[r²SCAN] Ti4MnInGa2 [Pmmm, orthorhombic]: volume of the unit cell = 132.9 Å³, number of atoms in the cell = 8, volume per atom = 16.61 Å³
[EAM (force field)] Mg3Cu2Ag3 [C222, orthorhombic] (remark: doubtful: it relaxed to a cell whose proportions differ from the given one's by over 8%): unit cell volume (Z = 2) = 282.4 Å³
[rMS-RPBEl] MgCdHgS3 [C222, orthorhombic]: conventional cell volume (24 atoms) = 609.2 Å³
[rev-vdW-DF2] germanium tetrabromide (GeBr4) [P-43m, cubic]: volume of the conventional unit cell (5 atoms) = 175.3 Å³
[PBEsol+D3(BJ)] Ca2ZnP2 [I4/mmm]: conventional cell volume = 236.3 Å³, number of atoms in the cell = 10, volume per atom = 23.63 Å³
[PET-MAD-S 1.6 (machine-learned potential)] K2AcBiS4 [P2/m, monoclinic]: cell volume V = 232.8 Å³, number of atoms in the cell = 8
[r²SCAN] Ba2ZnF6 [I4/mmm, tetragonal]: cell volume V = 271.3 Å³, number of formula units Z = 2
[r²SCAN] sodium germanate (Na2GeO3) [Cmc21, orthorhombic]: unit cell volume (24 atoms) = 328.6 Å³, volume per atom = 13.69 Å³
[r²SCAN] Fe2CoNi5Al4 [P-3m1, trigonal]: unit cell volume (12 atoms) = 139.8 Å³
[GGA-PBEsol] hafnium silicate (HfSiO4) [C2, monoclinic]: unit cell volume = 559.9 Å³, number of formula units Z = 4, volume per atom = 23.33 Å³
[r²SCAN] Ir3AlGe3 [P41212, tetragonal]: volume of the unit cell = 452.2 Å³, number of atoms in the cell = 28, volume per atom = 16.15 Å³
[r²SCAN] Al2PBi [I-42d]: conventional cell volume (Z = 4) = 409.3 Å³
[r²SCAN] BaSr3Te4 [Pm-3m, cubic]: conventional cell volume = 316.0 Å³, number of formula units Z = 1
[GGA-PBE] SrLi4CTe [R3m, rhombohedral]: unit cell volume (hexagonal axes, Z = 3) = 383.1 Å³
[r²SCAN] Bi2Mg9O9 [Cmme, orthorhombic]: conventional cell volume = 1032 Å³, number of formula units Z = 4
[r²SCAN] alpha-lead orthovanadate: unit cell volume = 397.8 Å³, number of atoms in the cell = 26